When a Ba2Ir2Ga2B(100) slab in #12 (outermost layer Ga, subsurface Ir) is calculated with r2SCAN meta-GGA, the work function is 3.8 eV.
When free holes in Ga2S3 in #44 is calculated with r2SCAN+SOC, the highest power factor over relaxation time (300 K) is 11 ×10¹⁰ W/(m K² s), the highest power factor over relaxation time (600 K) is 29 ×10¹⁰ W/(m K² s) and the highest power factor over relaxation time (900 K) is 41 ×10¹⁰ W/(m K² s).
We ran r2SCAN+SOC on Sc3FeRu2Si3 in #38 (remark: doubtful: it includes the strain energy of another functional's geometry) and found that its energy of mixing from ScRuSi and ScFeSi in the P-62m structure is -2.534 meV/atom.
When SrCaCoN2 in #12 (at 300 K) is calculated with r2SCAN meta-GGA, the cubic forces at classical thermal displacements percent of harmonic is 21, the four phonon percent of heat carrying phonons scattering is 6 and the tunnelling percent of conductivity is 3.
When K2BaW2O8 in #166 is calculated with TPSS, the calculated band gap is 5.2 eV.
When ScHf2ZrAs4 in #10 is calculated with r2SCAN meta-GGA (remark: metallic, and in good metals electrons carry most of the heat), the bulk over shear modulus is 1.76, the longitudinal sound speed is 5.07 km/s, the transverse sound speed is 2.88 km/s, the mean sound speed is 3.20 km/s, the Debye temperature is 351 K and the minimum lattice thermal conductivity is 0.82 W/(m K).
We ran HSE06 hybrid DFT on a Mg_Al center in B3 AlSb and found that its transition level above valence band (0/-1) is 0.06 eV and its transition level below conduction band (0/-1) is 1.71 eV.
We ran r2SCAN meta-GGA on SrBi2HfO6 in #146 and found that its electron Frohlich coupling is 2.95, its electron polaron binding is 168 meV, its hole Frohlich coupling is 6.35 and its mean longitudinal polar phonon is 55 meV.